First-principles data

rev-vdW-DF2 run on InAlS2 (C2/m, monoclinic) finished: average volume per atom = 25.2 Å^3/atom
r²SCAN run on Y4FeBi (C2/c, monoclinic) finished: crystallographic density Dx = 6.07 g/cm3
r²SCAN run on Cu3Al (P4/mmm) finished: interband ε2 at 3 eV = 10, interband ε2 at 5 eV = 7.1
HSE06 run on Sc2YN3 (Pmmn) (remark: doubtful) finished: conduction-band effective mass = 0.24 mₑ